Computed values

Ti6ZnIn [P4/mmm] by r2SCAN -> permittivity at 633 nm (ε1) -3.3, permittivity at 633 nm (ε2) 22
Sn2MgO5 [Cmcm] by r2SCAN -> mean on site force constant (Mg) 162 N/m, mean on site force constant (Sn) 431 N/m, mean on site force constant (O) 229 N/m